{"compound": "NdUH2Br4", "space_group": "P-6m2", "method": "HSE06", "remark": "4f levels left out", "theoretical least direct gap [eV]": 2.25}
{"compound": "Li2CeYSe4", "space_group": "P2/m, #10", "method": "r²SCAN", "theoretical least direct gap [eV]": 0.67}